According to r²SCAN+rVV10, a-Si–Sr–O–N (35.7 at.% Si, 7.3 at.% Sr, 13.7 at.% O and 43.3 at.% N) (remark: a learned potential made the glass) has a dens. of 3.237 g/cm³, a modulus of elasticity in tension of 154.770 GPa, a ⟨CN_cation⟩ of 4.473, a mean bond length of 1.985 angstrom and an energy of formation ΔE$_{f}$ of -1.565 eV/atom. According to PET-MAD-S 1.6 (machine-learned potential), orthorhombic Ga$_{2}$PSb [#26] has a cell volume per atom of 24 Å3/atom. According to DFT-r2SCAN, orthorhombic Zn$_{6}$ScLa$_{5}$ [#71] has an unscreened Drude plasma frequency ħω_p of 3.02 eV, a minimum unscreened ħω_p over polarizations of 2.85 eV, a first (lowest) plasmon energy of 11.94 eV, a negative of the ratio of the real to the imaginary part of the permittivity at 633 nm of 0.16, a solar energy absorption of an opaque layer of 38 % and a T$_{lum}$ (film thickness 10 nm) of 22 %. At the r²SCAN+rVV10 level, the ScPt$_{3}$(110) [Pm$\bar{3}$m]/NbP(001) [I4$_{1}$md] interface shows a shortest nearest-neighbor distance across the interface of 2.40 angstrom. According to r²SCAN shifted to the HSE06 gap, monoclinic V$_{2}$Cu$_{3}$Tl$_{3}$S$_{8}$ [#5] has a refractive index along c* at a wavelength of 589 nm of 3.01, an index of refraction along a at a wavelength of 589 nm of 3.08 and an index of refraction for b-polarized light (589 nm) of 3.23. At the DFT-HSE06 level, I on Te's site in Cu2HfTe3 [C2/m] (site 4i at 0.42 0 0.64) shows a (+1/0) thermodynamic transition level above the valence band edge of 0.49 eV and a (+1/0) thermodynamic transition level below the conduction band edge of 0.06 eV. At the DFT-r2SCAN level, rhombohedral Ga$_{6}$PtPdBa$_{2}$ [#166] shows an imaginary part of the interband dielectric function at 0.5 eV of 23, an imaginary part of the interband dielectric function at 0.75 eV of 39, an imaginary part of the interband dielectric function at 1 eV of 35, an imaginary part of the interband dielectric function at 1.25 eV of 36, an imaginary part of the interband dielectric function at 1.5 eV of 38 and an imaginary part of the interband dielectric function at 2 eV of 30. At the r²SCAN+rVV10 level, cubic RhMg$_{2}$Sb [#216] shows a net spin moment of 0.0 μB per atom. According to DFT-r2SCAN, rhombohedral GaY$_{8}$Se$_{4}$S$_{3}$ [#166] has a minimum Y–S interatomic distance of 2.76 angstrom, a minimum Y–Ga interatomic distance of 2.78 angstrom and a minimum Y–Se interatomic distance of 2.92 angstrom. According to r²SCAN+rVV10, monoclinic FeFrS$_{2}$ [#15] has a highest spin moment in any atom-centred sphere of 3.28 Bohr magnetons. At the r²SCAN+rVV10 level, orthorhombic HfGeS$_{3}$ [#62] (calculated at 300 K) shows a 3rd-order/2nd-order force ratio in percent for thermal displacements with classical statistics of 17, a percentage share of four-phonon interactions in the scattering of heat-conducting phonons of 8 and a Wigner coherence term as a percentage of total κ$_{L}$ of 4. At the DFT-r2SCAN level, orthorhombic BiLuO$_{3}$ [#62] shows a G of 65.7 GPa, a modulus of elasticity in tension of 170 GPa, a Poisson's ratio (μ) of 0.29, a crystallographic density D$_{x}$ of 9.96 g/cm³, an incompressibility K of 136 GPa and a universal anisotropy index (5G_V/G$_{R}$ + K$_{V}$/K$_{R}$ − 6) of 0.06.